Calculated properties

With r²SCAN+U, we obtain for FeZn$_2$SbO$_6$ (No. 146) (absolute temperature 600 K) a phonon frequency at 50% of cumulative κ$_{lat}$ (grain size 100 nm) of 73 cm^-1 and a phonon frequency at 90% of cumulative κ$_{lat}$ (grain size 100 nm) of 245 cm^-1. Calculations on Ca$_2$MgB$_2$O$_6$ (No. 12) (absolute temperature 300 K) with DFT-r2SCAN yield a phonon frequency at 50% of cumulative κ$_{lat}$ (grain size 100 nm) of 118 cm^-1 and a phonon frequency at 90% of cumulative κ$_{lat}$ (grain size 100 nm) of 330 cm^-1. Calculations on Ir$_2$ZnS$_4$ (No. 227) (absolute temperature 300 K) with DFT-r2SCAN yield a phonon frequency at 50% of cumulative κ$_{lat}$ (grain size 100 nm) of 75 cm^-1 and a phonon frequency at 90% of cumulative κ$_{lat}$ (grain size 100 nm) of 152 cm^-1. Calculations on NiLi$_2$O$_3$ (No. 12) (absolute temperature 600 K) with r²SCAN+U yield a phonon frequency at 50% of cumulative κ$_{lat}$ (grain size 100 nm) of 145 cm^-1 and a phonon frequency at 90% of cumulative κ$_{lat}$ (grain size 100 nm) of 397 cm^-1. With DFT-r2SCAN, we obtain for HoScS3 (Pnma) (at 600 K) a phonon frequency at 50% of cumulative κ$_{lat}$ (grain size 100 nm) of 61 cm^-1 and a phonon frequency at 90% of cumulative κ$_{lat}$ (grain size 100 nm) of 268 cm^-1. Calculations on ordered MgSe$_{0.75}$S$_{0.25}$ (No. 31) (absolute temperature 300 K) with r²SCAN+rVV10 yield a phonon frequency at 50% of cumulative κ$_{lat}$ (grain size 100 nm) of 62 cm^-1 and a phonon frequency at 90% of cumulative κ$_{lat}$ (grain size 100 nm) of 120 cm^-1. Calculations on AlSe (No. 186) (absolute temperature 600 K) with r²SCAN+rVV10 yield a phonon frequency at 50% of cumulative κ$_{lat}$ (grain size 100 nm) of 79 cm^-1 and a phonon frequency at 90% of cumulative κ$_{lat}$ (grain size 100 nm) of 119 cm^-1. Calculations on CaB$_2$S$_4$ (No. 60) (absolute temperature 300 K) with DFT-r2SCAN yield a phonon frequency at 90% of cumulative κ$_{lat}$ (grain size 100 nm) of 430 cm^-1.